First-principles data

## Ca2Co3Cd (space group R-3m)
DFT-PBEsol results
unit cell volume (hexagonal axes): 304.2 Å³
number of atoms in the cell: 18

## tetragonal Ga1 Gd3 O1 (space group P-4m2, tetragonal)
DFT-PBEsol results
volume of the unit cell (5 atoms): 103.7 Å³

## tetragonal Mg1 Zr2 (space group I4/mmm, tetragonal)
DFT-PBEsol results
cell volume (Z = 2): 133.7 Å³

## Rb2AgInCl6 double perovskite
DFT-PBE results
unit cell volume (40 atoms): 1173 Å³

## orthorhombic Hf1 Ru1 Ta6 (space group Cmmm, orthorhombic)
DFT-r2SCAN results
cell volume V (Z = 2): 285.0 Å³

## BaSrSbBr (space group R3m)
DFT-HSE06 results
volume of the conventional unit cell (hexagonal axes, 12 atoms): 481.9 Å³

## Ni3B4 (space group Immm)
DFT-PBEsol results
unit-cell volume (Z = 2): 108.1 Å³

## monoclinic Ge1 Pd1 Pt3 Si3 (space group Pm, monoclinic)
DFT-PBE results
cell volume: 125.7 Å³
number of formula units Z: 1

## RuWO4 (space group I41md)
DFT-r2SCAN results
unit cell volume: 262.0 Å³
number of formula units Z: 4

## Mg2SnSiAs4 (space group I-4)
DFT-r2SCAN results
volume of the conventional unit cell: 407.6 Å³
number of formula units Z: 2

## Ta3Cr2Mo4 (space group P-3m1)
DFT-HSE06 results
unit cell volume (9 atoms): 137.7 Å³

## rhombohedral Nb1 Ni1 V1 (space group R-3m, rhombohedral)
DFT-r2SCAN results
cell volume V (hexagonal axes, 54 atoms): 749.5 Å³

## orthorhombic Eu1 Mg2 Si2 (space group Fmmm, orthorhombic)
DFT-PBEsol results
unit cell volume (Z = 4): 415.6 Å³

## double perovskite caesium silver indium bromide
HSEsol results
unit cell volume (Z = 4): 1305 Å³

## trigonal Ba2 La1 O9 Ti3 (space group P-3m1, trigonal)
PET-OMat-S (machine-learned potential) results
conventional cell volume: 193.2 Å³
number of formula units Z: 1

## monoclinic Ag2 Ge1 In2 Se6 (space group Cc, monoclinic)
DFT-r2SCAN results
cell volume: 1182 Å³
number of atoms in the cell: 44

## hexagonal Ga1 Rh6 Sn4 Zn1 (space group P6/mmm, hexagonal)
DFT-PBEsol results
unit cell volume (12 atoms): 221.8 Å³
volume per atom: 18.48 Å³

## orthorhombic B4 Sc1 V2 (space group Immm, orthorhombic)
DFT-r2SCAN results
unit cell volume: 130.9 Å³
number of formula units Z: 2

## monoclinic B2 O4 Pd1 (space group C2/c, monoclinic)
vdW-DF2 results
unit cell volume (28 atoms): 266.2 Å³

## orthorhombic N2 Nb1 Zr1 (space group Pmma, orthorhombic)
DFT-PBEsol results
unit-cell volume: 88.64 Å³
number of atoms in the cell: 8
volume per atom: 11.08 Å³

## orthorhombic Cs2 Cu2 S1 Se1 (space group Amm2, orthorhombic)
DFT-HSE06 results
cell volume: 433.8 Å³
number of formula units Z: 2
volume per atom: 36.15 Å³

## orthorhombic Ga1 Sb2 Sm1 (space group C222_1, orthorhombic)
DFT-r2SCAN results
cell volume V (Z = 4): 506.4 Å³

## IrRh2Si2 (space group C2/m)
rev-vdW-DF2 results
cell volume V (Z = 2): 142.2 Å³

## rhombohedral Hg1 Mg1 S1 Se1 (space group R3m, rhombohedral)
r²SCAN+rVV10 results
volume of the conventional unit cell (hexagonal axes): 307.9 Å³
number of formula units Z: 3